{"formula": "Li3AsS3Te", "sg": "No. 160", "xc": "PBEsol", "unit-cell volume (hexagonal axes, Z = 3) [Å³]": 686.3, "volume per atom [Å³]": 28.59}
{"formula": "Bi2SbAsO8", "sg": "No. 2", "xc": "HSE06", "conventional cell volume (12 atoms) [Å³]": 146.2}
{"formula": "Pt3Ir3Ni2", "sg": "No. 123", "xc": "r²SCAN", "volume of the unit cell [Å³]": 110.3, "number of atoms in the cell": 8, "volume per atom [Å³]": 13.79}
{"formula": "Co2O3H3Cl", "sg": "No. 166", "xc": "r²SCAN", "volume of the conventional unit cell (hexagonal axes) [Å³]": 580.0, "number of atoms in the cell": 54, "volume per atom [Å³]": 10.74}
{"formula": "NiSb", "sg": "Fm-3m", "xc": "PET-OMat-S (machine-learned potential)", "conventional cell volume [Å³]": 145.3, "number of atoms in the cell": 8}
{"formula": "AlInPd2", "sg": "No. 123", "xc": "r²SCAN", "unit-cell volume [Å³]": 126.7, "number of atoms in the cell": 8, "volume per atom [Å³]": 15.84}
{"formula": "K2ZnS2", "sg": "Ibam", "xc": "PBEsol", "unit cell volume [Å³]": 511.1, "number of formula units Z": 4}
{"formula": "Mg2Ir4InGe3", "sg": "P-4m2", "xc": "PET-OMat-S (machine-learned potential)", "cell volume (10 atoms) [Å³]": 181.2, "volume per atom [Å³]": 18.12}
{"formula": "Sn2Ca4TeSe5", "sg": "No. 12", "xc": "HSE06", "unit cell volume [Å³]": 670.0, "number of formula units Z": 2}
{"formula": "ScSeBr", "sg": "No. 59", "xc": "PBE", "volume of the unit cell [Å³]": 189.4, "number of formula units Z": 2}
{"formula": "L10 RhTi", "xc": "PET-OMat-S (machine-learned potential)", "unit cell volume [Å³]": 29.94, "number of atoms in the cell": 2}
{"formula": "ZnHgMg2Te4", "sg": "No. 156", "xc": "HSE06", "conventional cell volume [Å³]": 263.7, "number of atoms in the cell": 8}
{"formula": "MgCd2S2Se", "sg": "Cm", "xc": "r²SCAN-L", "unit cell volume [Å³]": 307.5, "number of formula units Z": 2, "volume per atom [Å³]": 25.62}
{"formula": "Ni8BC3", "sg": "P422", "xc": "PET-OMat-S (machine-learned potential)", "volume of the conventional unit cell (Z = 1) [Å³]": 104.6, "volume per atom [Å³]": 8.719}
{"formula": "Zr4TiCu", "sg": "P4/mmm", "xc": "r²SCAN+SOC", "unit-cell volume (6 atoms) [Å³]": 121.8}
{"formula": "AlPd2Sr2", "sg": "No. 43", "xc": "PET-OMat-S (machine-learned potential)", "unit cell volume (40 atoms) [Å³]": 1006}
{"formula": "BaAg4SrO4", "sg": "No. 5", "xc": "PBE", "unit cell volume (20 atoms) [Å³]": 390.8}
{"formula": "YCa2S3", "sg": "No. 164", "xc": "TM", "volume of the unit cell (Z = 1) [Å³]": 131.6}
{"formula": "HfSi5N8", "sg": "I-4", "xc": "PBE", "cell volume (Z = 2) [Å³]": 298.7, "volume per atom [Å³]": 10.67}
{"formula": "Ga5P2As2Sb", "sg": "No. 119", "xc": "GFN1-xTB (tight binding)", "volume of the conventional unit cell [Å³]": 485.3, "number of formula units Z": 2}
{"formula": "MgYScHfO6", "sg": "R3", "xc": "r²SCAN", "unit cell volume (hexagonal axes, 30 atoms) [Å³]": 364.3, "volume per atom [Å³]": 12.14}
{"formula": "PdPt3S3Te", "sg": "Pm", "xc": "MACE-MPA-0 (machine-learned potential)", "volume of the unit cell (Z = 1) [Å³]": 165.9}
{"formula": "Ti3TaGe2C2", "sg": "P3m1", "xc": "r²SCAN", "unit cell volume (8 atoms) [Å³]": 107.8}
{"formula": "Cu3AmTe3", "sg": "R-3", "xc": "r²SCAN", "volume of the unit cell (hexagonal axes, 42 atoms) [Å³]": 1038}